Calculated properties

Formula, Symmetry, Functional, Result
TaAs₂, C2/m, DFT (r2SCAN), volume of the unit cell 217.0 Å³; number of atoms in the cell 12
ErHf₂Zr, Pmm2, DFT (PBEsol), unit cell volume (4 atoms) 92.23 Å³; volume per atom 23.06 Å³
Cs4NiO2Br3, P-1, r2SCAN+U, volume of the conventional unit cell (20 atoms) 748.0 Å³
ordered Ti₀.₅Zr₀.₅N, P4/mmm, DFT (PBEsol), conventional cell volume 42.75 Å³; number of atoms in the cell 4; volume per atom 10.69 Å³